formula  symmetry  functional  result
CaMgO2  Pmn21  r2SCAN meta-GGA  unit-cell volume 1014 Å³; number of atoms in the cell 80; volume per atom 12.67 Å³
monoclinic Co(BF₄)₂ (cobalt(II) tetrafluoroborate)  C2/c  r2SCAN+U+rVV10  unit cell volume (Z = 4) 499.4 Å³
monoclinic NiB₃  C2/m  r2SCAN meta-GGA  unit-cell volume 122.1 Å³; number of atoms in the cell 16
rhombohedral In₂Ga₄AlSb₇  R3m  PET-OMAD-S (machine-learned potential)  volume of the unit cell (hexagonal axes, Z = 3) 1273 Å³
monoclinic Y₄PdNi  C2/c  PET-OMat-S (machine-learned potential)  volume of the conventional unit cell 612.3 Å³; number of atoms in the cell 24
SrPbBi4O8  Amm2  MACE-MPA-0 (machine-learned potential)  cell volume V (Z = 2) 489.1 Å³; volume per atom 17.47 Å³
monoclinic InGaAs₂  Cm  DFT (PBEsol)  conventional cell volume 203.4 Å³; number of formula units Z 2
chalcopyrite cadmium silicon arsenide  I-42d  r2SCAN meta-GGA  unit cell volume 383.0 Å³; number of formula units Z 4; volume per atom 23.94 Å³